Simulation summary

With SevenNet-0 (machine-learned potential), we obtain for NiAg3In8 in P422, #89 a unit cell volume (12 atoms) of 267.6 Å³.
With r²SCAN, we obtain for BeAg2PbS4 in I-4 a unit cell volume of 350.9 Å³, a number of atoms in the cell of 16 and a volume per atom of 21.93 Å³.
Calculations on V5CoSi2 in P-4m2, #115 with PBEsol yield a unit cell volume of 96.70 Å³ and a number of formula units Z of 1.
With r²SCAN+SOC, we obtain for Ga3AlBi3As in Pm, #6 a unit cell volume (Z = 1) of 238.4 Å³.
With r²SCAN, we obtain for Mn3Ge2 in R-3m a unit cell volume (hexagonal axes) of 452.4 Å³, a number of atoms in the cell of 30 and a volume per atom of 15.08 Å³.
With MACE-MPA-0 (machine-learned potential), we obtain for ScInAlN3 in P3m1, #156 a unit cell volume (6 atoms) of 65.92 Å³ and a volume per atom of 10.99 Å³.
With r²SCAN, we obtain for ScPt2Si in Pnma, #62 a unit cell volume of 256.3 Å³ and a number of formula units Z of 4.
Calculations on BeAg2I4 in I-42m with PET-MAD-S 1.6 (machine-learned potential) yield a unit cell volume (Z = 2) of 494.6 Å³.
With r²SCAN, we obtain for BaIr6Ga12 in R-3m, #166 a unit cell volume (hexagonal axes, Z = 3) of 984.4 Å³ and a volume per atom of 17.27 Å³.
Calculations on Hf2Nb5 in R-3m with MACE-MPA-0 (machine-learned potential) yield a unit cell volume (hexagonal axes, Z = 3) of 405.9 Å³ and a volume per atom of 19.33 Å³.
With r²SCAN, we obtain for SrMg10Pd2 in Fmmm, #69 a unit cell volume of 1163 Å³, a number of formula units Z of 4 and a volume per atom of 22.37 Å³.
With PBE, we obtain for EuSrO2 in P4/mmm, #123 a unit cell volume of 67.63 Å³ and a number of formula units Z of 1.